According to r2SCAN+U, Ni₄LiO₄F (space group No. 12) has a magnetic moment of 0.00 μB/formula unit.
According to r2SCAN+rVV10, Cs3AsO4 (space group Pnma) has a magnetic moment of 0.00 μB/formula unit.
At the r2SCAN+rVV10 level, VPtSbS₆ (space group No. 11) (remark: the magnetic order is undecided) shows a magnetic moment of 1.2 μB/formula unit.
At the DFT-r2SCAN level, WMgHoLiN₄ (space group No. 7) (remark: 4f moments left out) shows a magnetic moment of 0.00 μB/formula unit.
At the DFT-r2SCAN level, scandium niobate (ScNbO₄) (space group No. 63) shows a magnetic moment of 0.00 μB/formula unit.
At the optB88-vdW level, MgNi3C (space group Pm-3m) shows a magnetic moment of 0.00 μB/formula unit.
At the DFT-r2SCAN level, SnPtLu (space group No. 216) shows a magnetic moment of 0.00 μB/formula unit.
According to DFT-PBEsol, L10 PdNi (space group No. 123) has a magnetic moment of 1.07 μB/formula unit.
According to r2SCAN+rVV10, C8N4S2 (space group Imm2) has a magnetic moment of 0.00 μB/formula unit.
At the DFT-r2SCAN level, Pb3O2S (space group I4/mmm) shows a magnetic moment of 0.00 μB/formula unit.
According to DFT-r2SCAN, PuPdSrO₆ (space group No. 163) has a magnetic moment of 0.00 μB/formula unit.
According to DFT-r2SCAN, Ni₂Fe₇ (space group No. 162) (remark: another spin order may be lower) has a magnetic moment of 21.24 μB/formula unit.
At the DFT-PBEsol level, CsTi4Mo6In4 (space group P4/mmm) shows a magnetic moment of 0.00 μB/formula unit.
At the DFT-r2SCAN level, Zr7NbC8 (space group Fm-3m) shows a magnetic moment of 0.00 μB/formula unit.
According to DFT-r2SCAN, VOs2Be (space group Fm-3m) has a magnetic moment of 0.00 μB/formula unit.
According to DFT-r2SCAN, AuHg₂SbF₆ (space group No. 146) has a magnetic moment of 0.00 μB/formula unit.
According to DFT-r2SCAN, AlFe₄Ta₂Si (space group No. 123) has a magnetic moment of 0.00 μB/formula unit.
According to SCAN, RuCuBaYO₅ (space group No. 99) has a magnetic moment of 0.00 μB/formula unit.
At the DFT (LDA) level, HfFe4Zr (space group F-43m) shows a magnetic moment of 3.05 μB/formula unit.
At the DFT-r2SCAN level, Bi₂O₂F₆ (space group No. 14) shows a magnetic moment of 0.00 μB/formula unit.
At the r2SCAN+rVV10 level, CuAu-I ordered InGaAs2 (space group P-4m2) shows a magnetic moment of 0.00 μB/formula unit.
At the DFT-PBE level, 1T-MnLi₂O₂ (remark: other calculations of this phase find no net moment) shows a magnetic moment of 5.0 μB/formula unit.
According to r2SCAN+rVV10, CuAsO₂ (space group No. 57) has a magnetic moment of 0.00 μB/formula unit.
At the DFT-PBEsol level, PdCoFe₆ (space group No. 38) (remark: another spin order may be lower) shows a magnetic moment of 17.89 μB/formula unit.
According to DFT-r2SCAN, ScFe2Si2 (space group Pbcm) has a magnetic moment of 0.00 μB/formula unit.
At the DFT-r2SCAN level, ScFeCo2 (space group Fm-3m) shows a magnetic moment of 5.05 μB/formula unit.
According to DFT-r2SCAN, NbTi (space group No. 221) has a magnetic moment of 0.00 μB/formula unit.
According to DFT-r2SCAN, PtOsTa₆ (space group No. 200) has a magnetic moment of 0.00 μB/formula unit.
At the DFT-r2SCAN level, Au₇Ag₉S₈ (space group No. 166) shows a magnetic moment of 0.00 μB/formula unit.
At the r2SCAN+rVV10 level, ErCu2ScTe4 (space group P3m1) (remark: 4f moments left out) shows a magnetic moment of 0.00 μB/formula unit.
At the PBEsol+SOC level, BiMn₂ (space group No. 129) (remark: not the ground state) shows a magnetic moment of 5.02 μB/formula unit.
At the DFT-r2SCAN level, Cd₂AuMg (space group No. 139) shows a magnetic moment of 0.00 μB/formula unit.